1. C36 TiCo2: r2SCAN density 7.37 g/cm³
2. Heusler Au2ZrIn in Fm-3m: r2SCAN+rVV10 density 13.02 g/cm³, energy above competing phases 15 meV/atom, cohesive energy 4.59 eV/atom, states at Fermi level 0.30 per eV per atom
3. HgRhF6 in R-3: r2SCAN density 6.19 g/cm³
4. CuInI4 in I-4: r2SCAN+rVV10 density 5.06 g/cm³, energy above competing phases -3 meV/atom, cohesive energy 2.55 eV/atom